crystal & symmetry & theory & result \\
\hline
Cs$_{3}$Tl$_{5}$ & C2/c, No. 15 & r2SCAN+rVV10 & magnetic moment per formula unit 0.00 μB \\
Cs2PbZnF6 & Fm-3m & PBE0 & net magnetic moment 0.00 μB/formula unit \\